Calculated properties

Q: What does PBEsol give for SrAuSn3 (space group P4/nmm)?
A: The volume of the conventional unit cell (Z = 2) is 274.8 Å³.